Crystal & Symmetry & Theory & Remark & Result \\
\hline
CdIrNiGa & F-43m & vdW-DF-C09 & - & conventional cell volume 231.4 Å³; number of formula units Z 4; volume per atom 14.47 Å³ \\
Ca$_{6}$SiGeO$_{2}$ & Fm-3m, #225 & r2SCAN meta-GGA & - & unit cell volume (40 atoms) 830.6 Å³ \\
δ-MoN & P63mc & SCAN & - & unit cell volume 159.8 Å³; number of atoms in the cell 16 \\
Mo$_{17}$O$_{24}$ & R-3, #148 & r2SCAN+U & - & unit cell volume (hexagonal axes) 1467 Å³; number of formula units Z 3; volume per atom 11.93 Å³ \\
Yb$_{2}$Co$_{3}$O$_{8}$ & C2, #5 & r2SCAN+U & - & conventional cell volume (26 atoms) 280.0 Å³; volume per atom 10.77 Å³ \\
CaMg3Te4 & Pm-3m & DFT-LDA & - & cell volume V (Z = 1) 211.5 Å³ \\
lanthanum aluminate & I4/mcm, #140 & r2SCAN meta-GGA & - & conventional cell volume (Z = 4) 218.0 Å³; volume per atom 10.90 Å³ \\
In3GaTeSe3 & P3m1 & PET-OMAD-S+D3(BJ) (machine-learned potential) & - & volume of the unit cell (8 atoms) 220.4 Å³ \\
LaAl & Cmcm & vdW-DF3-opt2 & - & volume of the conventional unit cell 414.4 Å³; number of formula units Z 8 \\
LiRhSeS & P3m1, #156 & r2SCAN meta-GGA & - & volume of the conventional unit cell 67.72 Å³; number of formula units Z 1 \\
ZrRuAl$_{2}$ & F-43m, #216 & SCAN & - & volume of the conventional unit cell (Z = 4) 253.0 Å³; volume per atom 15.81 Å³ \\
zirconium titanate & I-4m2, #119 & DFT (PBEsol) & - & unit cell volume 153.0 Å³; number of atoms in the cell 12; volume per atom 12.75 Å³ \\
Co$_{2}$NiAl$_{3}$ & P4/mmm, #123 & vdW-DF3-opt2 & - & unit cell volume 69.54 Å³; number of atoms in the cell 6 \\
K$_{3}$Mo$_{2}$Br$_{3}$Cl$_{6}$ & P1, #1 & r2SCAN+U+rVV10 & - & unit cell volume (14 atoms) 393.4 Å³ \\
Mn$_{6}$SiGe & P4/mmm, #123 & r2SCAN meta-GGA & doubtful: the cells may be in different spin or electronic states, so their differences needn't come from the stated change & volume of the conventional unit cell 100.3 Å³; number of formula units Z 1 \\
Ca$_{2}$HgSn & Fm-3m, #225 & r2SCAN+SOC & - & cell volume 444.5 Å³; number of formula units Z 4 \\